Computed values

We ran DFT-r2SCAN on Mn5Au (Cmmm, orthorhombic) and found that its volume of the unit cell (12 atoms) is 183.7 Å³.

When InAlN2 (P3m1) is calculated with PET-OMat-S (machine-learned potential), the volume of the unit cell is 53.00 Å³ and the number of formula units Z is 1.

When Rb2YP2S7 (C2, monoclinic) is calculated with r2SCAN+rVV10, the volume of the unit cell (Z = 4) is 1225 Å³.

We ran DFT-PBEsol on Pd2PtZn2O8 (C2/m, monoclinic) and found that its volume of the unit cell (Z = 2) is 294.7 Å³ and its volume per atom is 11.34 Å³.

We ran PET-OMat-S (machine-learned potential) on Ti3Fe (Immm, orthorhombic) and found that its volume of the unit cell is 119.7 Å³ and its number of atoms in the cell is 8.

When ThNi2B2C (I4/mmm, tetragonal) is calculated with DFT-r2SCAN, the volume of the unit cell (Z = 2) is 137.3 Å³ and the volume per atom is 11.44 Å³.

When Ga6AlAs6Sb (Cm, monoclinic) is calculated with GFN1-xTB (tight binding), the volume of the unit cell is 681.7 Å³, the number of atoms in the cell is 28 and the volume per atom is 24.35 Å³.

When Li2SiH6 (P42/mnm, tetragonal) is calculated with DFT-r2SCAN, the volume of the unit cell is 144.5 Å³ and the number of atoms in the cell is 18.